Calculated properties

Calculations on Ti2PdC (space group R3m, No. 160) with r2SCAN yield a density of states at the Fermi level of 0.85 per eV per atom.
With r2SCAN, we obtain for Ti2NbAs2 (space group P4/mbm, No. 127) a density of states at the Fermi level of 0.58 per eV per atom.